First-principles data

r2SCAN+rVV10 predicts that rhombohedral Rb₂SrCdI₆ in R-3, rhombohedral has an energy of formation of -1.45 eV per atom. r²SCAN gives Y2W2C3 in C2/m an interband ε2 (0.5 eV) of 44, an interband ε2 (0.75 eV) of 37, an interband ε2 (1 eV) of 33, an interband ε2 (1.25 eV) of 30, an interband ε2 (1.5 eV) of 23 and an interband ε2 (2 eV) of 13. r2SCAN+rVV10 shifted to the HSE06 gap gives ZrW2O8 in P-3m1 an onset of direct absorption at 1 per μm of 5.13 eV, a calculated onset above band gap of 0.09 eV, an onset of direct absorption at 10 per μm of 5.52 eV, a direct absorption at 589 nm of 0.00 per μm and an efficiency of an ideal solar cell 0.5 μm thick by direct absorption of 0.0 %. MS0 gives YAg6Al4 in P-6m2 a density of states within about 0.4 eV of the Fermi level of 0.328 states/eV per atom. r²SCAN predicts that trigonal Li₄Zn₂F₉ in P-3c1, trigonal has a states at the Fermi level per eV per atom of its element (Zn 3d) of 1.15 and a states at the Fermi level per eV per atom of its element (F 2p) of 0.68. r²SCAN gives tetragonal SrMg₂InSi in I4mm, tetragonal an elastic constant (C11) of 84.5 GPa, an elastic constant (C12) of 27.4 GPa, an elastic constant (C13) of 25.0 GPa, an elastic constant (C33) of 102 GPa, an elastic constant (C44) of 43.6 GPa and an elastic constant (C66) of 33.6 GPa. r2SCAN+U predicts that Mg30NiCrO32 in P4/mmm has a mean Bader charge (Mg) of 1.74 e, a mean Bader charge (Ni) of 1.25 e, a mean Bader charge (Cr) of 1.42 e and a mean Bader charge (O) of -1.72 e. HSE gives rhombohedral Ce₃VO₆ in R-3, rhombohedral a sizes of the largest moments within atomic spheres (V) of 1.62 μB and a sizes of the largest moments within atomic spheres (Ce) of 0.93 μB. r²SCAN gives a dilute Cu solute in YNi2Al3 in P6/mmm (remark: it replaces Ni) a heat of solution at saturation of -0.02 eV and a change of volume of 2.5 Å³ per solute atom. r²SCAN predicts that triclinic Sm₂Zn(SO₄)₂(TeO₃)₂ in P-1, triclinic has a bulk modulus of 47 GPa. r²SCAN predicts that orthorhombic K₅Tl₃O in Cmcm, orthorhombic has an electron density of states mass of 0.82 m_e, an effective density of conduction states at 300 K of 1.8e+19 per cm³, a distance to the next conduction band of 0.26 eV, a hole mass of 0.70 m_e, a hole density of states mass of 3.5 m_e and an effective density of valence states at 300 K of 1.7e+20 per cm³. vdW-DF-cx gives cubic Li in Im-3m, cubic an isotropic Poisson's ratio of 0.362, an elastic constant C11 of 13.7 GPa, an elastic constant C12 of 12.6 GPa and an elastic constant C13 of 12.6 GPa. In experiments on it, the Poisson's ratio is 0.362 (bcc, 298 K, annealed), the C11 is 13.5 GPa (cubic, single crystal, 298 K, adiabatic) and the C12 is 11.44 GPa (bcc, single crystal, 298 K).